PrB₃O₆ (praseodymium metaborate) (C2/c) / r2SCAN / vibrational Helmholtz free energy at 50 K 112 meV per atom / vibrational Helmholtz free energy at 100 K 111 meV per atom / vibrational Helmholtz free energy at 200 K 105 meV per atom / vibrational Helmholtz free energy at 298 K 94 meV per atom / vibrational Helmholtz free energy at 600 K 31 meV per atom / vibrational Helmholtz free energy at 1000 K -99 meV per atom